When MoPt₃ in P4/mmm, tetragonal is calculated with r2SCAN meta-GGA, the volume of the conventional unit cell is 60.83 Å³, the number of formula units Z is 1 and the volume per atom is 15.21 Å³.